olivine MgFeSiO4 (temp. 300 K) was studied in r²SCAN+U, where its phonon frequency at which cumulative κ_lat reaches 50% of the total equals 88 cm⁻¹ and its phonon frequency at which cumulative κ_lat reaches 90% of the total equals 222 cm⁻¹.